Simulation summary

LiNbAs2O7 (P1), V_O, site 1a at 0.96 0.01 0.64 by DD-RSH-CAM (remark: From another starting structure this defect rearranged the whole cell, so a lower form exists, its energies are upper limits, and its levels may be wrong) => E(+2/0) - E_VBM 2.87 eV, E_CBM - E(+2/0) 2.80 eV, E(0/−2) - E_VBM 3.97 eV, E_CBM - E(0/−2) 1.70 eV
Sm(IO3)3 (samarium iodate) (P21/c), V_O, site 4e at 0.23 0.21 0.83 by hybrid DFT (HSE06) (remark: further charges may be stable; 4f levels left out) => E(+2/+1) - E_VBM 1.79 eV, E_CBM - E(+2/+1) 3.20 eV, E(+1/0) - E_VBM 2.05 eV, E_CBM - E(+1/0) 2.94 eV
Sc2Te3 (scandium(III) telluride) (Fddd), N_Te, site 16e at 0.38 0.12 0.12 by r²SCAN+rVV10 with HSE06 band edges => E(0/−1) - E_VBM 0.01 eV, E_CBM - E(0/−1) 0.59 eV
ordered Ga0.5Al0.5Sb (R3m), Sb_Ga by hybrid DFT (HSE06) (remark: further charges may be stable) => E(+2/+1) - E_VBM 0.54 eV, E_CBM - E(+2/+1) 0.51 eV, E(+1/0) - E_VBM 0.85 eV, E_CBM - E(+1/0) 0.20 eV
TiGeO4 (P21/c), Sb_Ge by r²SCAN with HSE06 band edges (remark: further charges may be stable) => E(+1/0) - E_VBM 3.02 eV, E_CBM - E(+1/0) 0.21 eV
calcium copper antimonide CaCuSb (P63/mmc), C_Sb by r²SCAN with HSE06 band edges => E(0/−1) - E_VBM 0.01 eV, E_CBM - E(0/−1) 0.29 eV
ordered Mg0.5Hg0.5S (P3m1), H_i by DD-RSH-CAM (remark: further charges may be stable) => E(+1/−1) - E_VBM 2.26 eV, E_CBM - E(+1/−1) 0.04 eV
SrMgP3O2N5 (P21/c), Sr vacancy by DD-RSH-CAM => E(−1/−2) - E_VBM 1.92 eV, E_CBM - E(−1/−2) 5.03 eV
LaCuOSe (lanthanum copper oxyselenide) (P4/nmm), F_O by hybrid DFT (HSE06) (remark: further charges may be stable) => E(+1/0) - E_VBM 2.69 eV, E_CBM - E(+1/0) 0.02 eV
AuGeAs (C2), S_As by hybrid DFT (HSE06) => E(+1/0) - E_VBM 0.45 eV, E_CBM - E(+1/0) 0.00 eV
IrSbP (P21/c), V_Ir by r²SCAN with HSE06 band edges (remark: further charges may be stable) => E(0/−1) - E_VBM 0.77 eV, E_CBM - E(0/−1) 0.69 eV, E(−1/−2) - E_VBM 0.95 eV, E_CBM - E(−1/−2) 0.51 eV
BiGaTeO6 (P312), H_i by r²SCAN with HSE06 band edges => E(+1/−1) - E_VBM 2.44 eV, E_CBM - E(+1/−1) 1.14 eV
SrMgB2O5 (P21/c), N_O, site 4e at 0.28 0.08 0.55 by DD-RSH-CAM => E(+1/0) - E_VBM 2.30 eV, E_CBM - E(+1/0) 6.69 eV, E(0/−1) - E_VBM 4.22 eV, E_CBM - E(0/−1) 4.77 eV
Bi3SbTe6 (R-3m), F_Te, site 3a at 0 0 0 by hybrid DFT (HSE06) (remark: further charges may be stable) => E(+1/−1) - E_VBM 0.64 eV
calcium yttrium oxide CaY2O4 (Cmcm), H_i by DD-RSH-CAM => E(+1/−1) - E_VBM 4.97 eV, E_CBM - E(+1/−1) 1.20 eV
alpha-KHF2 (I4/mcm), Cl on F's site by DD-RSH-CAM => E(+2/0) - E_VBM 5.00 eV, E_CBM - E(+2/0) 9.03 eV